Calculated properties

| Compound | Symmetry | Case | Functional | Remark | Result |
|---|---|---|---|---|---|
| Sn2CoMg2 | C2/c, no. 15 | - | r2SCAN | - | electrons per atom (filled shells, Co 3d) 8.1; band centre from the Fermi level (filled shells, Co 3d) -1.78 eV; electrons per atom (filled shells, Sn 5s) 1.7; band centre from the Fermi level (filled shells, Sn 5s) -7.45 eV; electrons per atom (filled shells, Sn 5p) 3.4; band centre from the Fermi level (filled shells, Sn 5p) -2.60 eV |
| Bi2NdRb3Se6 | C2/m, no. 12 | - | r2SCAN+rVV10 | - | field gradient Vzz (Bi) -2.47 ×10²¹ V/m²; field gradient's asymmetry (Bi) 0.10; quadrupole coupling size (Bi) 25.2 MHz; highest NQR line (Bi) 4.20 MHz |
| PtPd3Hf2 | P4mm, no. 99 | - | r2SCAN | - | absorption of a small sphere in water (400 to 700 nm) 12 μm²/μm³; absorption of a small sphere in water (700 to 1350 nm) 8.2 μm²/μm³ |
| Rh4Mg3Si | R-3m, no. 166 | - | r2SCAN | - | mean Bader charge (Mg) 1.59 e; mean Bader charge (Rh) -1.33 e; mean Bader charge (Si) 0.56 e |
| a-Hf-Ta-O (cation ratio Hf:Ta = 59:41) | - | - | r2SCAN with HSE06's shift | a learned potential made the glass | theoretical Tauc gap 4.937 eV; refractive index at 633 nm 2.106 |
| YScZr | I4mm | - | SevenNet-l3i5 (machine-learned potential) | - | formation energy 0.06 eV per atom |
| Lu2Ba3O6 | I4/mmm, no. 139 | (103) face, Ba termination above 2 O | r2SCAN | - | outer atoms move out from slab middle (Ba) -0.20 Å |
| ThCo2Si2 | I4/mmm | - | r2SCAN | - | bulk modulus 157 GPa |
| BaGeSi3O9 | P-6c2, no. 188 | 600 K | r2SCAN | - | median free path (heat carriers) 4.9 nm; median speed (heat carriers) 2.9 km/s; median lifetime (heat carriers) 2.1 ps |
| RuTaO4 | I41md | - | r2SCAN | - | site moments (Ru) 0.59 μB |
| ZnCd4O5 | R3m, no. 160 | 300 K | r2SCAN | - | lattice thermal conductivity 6.7 W/(m K); isotopically pure lattice thermal conductivity 6.8 W/(m K); lattice thermal conductivity in 100 nm grains 5.1 W/(m K); lattice thermal diffusivity 2.9 mm²/s; isochoric heat capacity 2.28 MJ/(m³ K); heat capacity weighted anharmonic linewidth percent of frequency 2.3 |
| TiCuAgS3 | P2_1/m, no. 11 | - | r2SCAN | - | elastic constant (C44) 28.3 GPa; elastic constant (C55) 22.7 GPa; elastic constant (C66) 3.5 GPa; elastic constant (C15) -3.4 GPa; elastic constant (C25) 1.5 GPa; elastic constant (C35) 24.4 GPa |